Calculated properties

| Crystal | Space group | Method | Remark | Result |
|---|---|---|---|---|
| tetragonal ScMgPt₂ | P4/mmm | DFT-r2SCAN | - | conventional cell volume 66.48 Å³; number of formula units Z 1; volume per atom 16.62 Å³ |
| cubic Rb₃Bi | - | r2SCAN+rVV10 | - | volume of the conventional unit cell (Z = 4) 703.2 Å³; volume per atom 43.95 Å³ |
| Mo2MnS2Se4 | P3m1 | DFT (LDA) | not the ground state | volume of the unit cell (Z = 1) 167.1 Å³ |
| Li4ZrS4 | I-42m | PBEsol+SOC | - | unit cell volume (Z = 2) 386.1 Å³; volume per atom 21.45 Å³ |
| trigonal SrAl₂Si₂ | P-3m1 | SevenNet-l3i5 (machine-learned potential) | - | unit-cell volume (5 atoms) 114.2 Å³; volume per atom 22.84 Å³ |
| rhombohedral zinc telluride (ZnTe) | R-3m | PET-OMAD-S+D3(BJ) (machine-learned potential) | - | cell volume (hexagonal axes) 299.0 Å³; number of formula units Z 6 |
| trigonal NaAlGe₂Si | P3m1 | r2SCAN+rVV10 | - | unit-cell volume (5 atoms) 106.1 Å³ |
| trigonal TiSi₂C₃ | P3m1 | PET-OMAD-S (machine-learned potential) | - | unit cell volume 67.26 Å³; number of formula units Z 1 |
| monoclinic CaCo₂Cl₆ | C2/m | r2SCAN+U+rVV10 | - | cell volume 471.1 Å³; number of atoms in the cell 18 |
| triclinic BiCrBPTe₆ | P1 | r2SCAN+rVV10 | - | conventional cell volume 584.4 Å³; number of atoms in the cell 20; volume per atom 29.22 Å³ |
| orthorhombic Hf₃TiGe₂ | Fmm2 | DFT-HSE06 | - | volume of the unit cell 445.3 Å³; number of atoms in the cell 24; volume per atom 18.55 Å³ |
| anatase-type zirconium oxide | - | DFT-PBEsol | - | unit cell volume (Z = 4) 170.2 Å³ |
| tetragonal Sr₂CdO₃ | I4/mmm | SevenNet-l3i5+D3(BJ) (machine-learned potential) | - | unit cell volume 191.2 Å³; number of formula units Z 2 |
| Zn2SeS | R3m | DFT-r2SCAN | - | unit cell volume (hexagonal axes, 12 atoms) 253.6 Å³ |
| Au4InSn3 | Pmm2 | r2SCAN+SOC | - | volume of the conventional unit cell 179.5 Å³; number of formula units Z 1 |
| orthorhombic YAlSi | Cmcm | DFT-r2SCAN | - | cell volume (12 atoms) 235.0 Å³ |
| rhombohedral CaPb₂Bi₂ | R-3m | DFT-r2SCAN | - | unit cell volume (hexagonal axes, Z = 3) 526.4 Å³ |
| K2CdGeSe3S | Cmm2 | PET-OMat-S (machine-learned potential) | - | cell volume V 906.4 Å³; number of atoms in the cell 32 |
| Ga4Al2As3Bi3 | P3m1 | PET-OMAD-S (machine-learned potential) | - | conventional cell volume 324.5 Å³; number of atoms in the cell 12; volume per atom 27.04 Å³ |
| cubic Y₄Bi₃Sb | Pm-3m | DFT-r2SCAN | - | unit cell volume 249.2 Å³; number of formula units Z 1 |
| monoclinic TlPr₂MnTe₅ | C2/m | DFT-r2SCAN | - | volume of the unit cell 1295 Å³; number of atoms in the cell 36 |
| tetragonal Sr₂ZrMnO₆ | P4/mmm | DFT (LDA) | - | volume of the unit cell 122.7 Å³; number of atoms in the cell 10 |
| Pd3Cu2Ag3 | Immm | DFT-r2SCAN | - | unit cell volume 238.1 Å³; number of formula units Z 2 |
| SmAsO4 | I41/amd | DFT-r2SCAN | - | volume of the unit cell (24 atoms) 331.7 Å³ |
| rhombohedral AuCoS₂ | R-3m | DFT-r2SCAN | - | cell volume V (hexagonal axes) 201.9 Å³; number of atoms in the cell 12; volume per atom 16.82 Å³ |
| C5H4P2O3Se2 | P-1 | rVV10 | doubtful: the cell isn't fully relaxed | conventional cell volume 467.9 Å³; number of atoms in the cell 32 |
| monoclinic Y₆RhS₅ | C2/m | DFT-r2SCAN | - | cell volume (24 atoms) 521.3 Å³ |
| rhombohedral NaHoO₂ | R-3m | DFT-r2SCAN | - | volume of the conventional unit cell (hexagonal axes, Z = 3) 162.6 Å³ |
| rhombohedral cesium hexafluoroiodate(V) (CsIF₆) | R-3m | SevenNet-0 (machine-learned potential) | - | unit-cell volume (hexagonal axes, 24 atoms) 575.2 Å³ |
| rhombohedral Rb₃Y₃NpTe₈ | R-3m | r2SCAN+rVV10 | - | volume of the conventional unit cell (hexagonal axes) 1748 Å³; number of atoms in the cell 45 |
| monoclinic LiYO₂ | P2₁/c | DFT-r2SCAN | - | cell volume 207.4 Å³; number of formula units Z 4 |
| orthorhombic Cu₂ZnGeSTe₃ | Amm2 | SOGGA11 | doubtful: it relaxed to a cell whose proportions differ from the given one's by over 8% | unit cell volume (32 atoms) 790.4 Å³; volume per atom 24.70 Å³ |